Calculated properties

Formula & Space group & Method & Cell volume V (Z = 2) [Å³] \\
\hline
BaGeIr$_2$Sn & P4/nmm & r²SCAN & 227.1 \\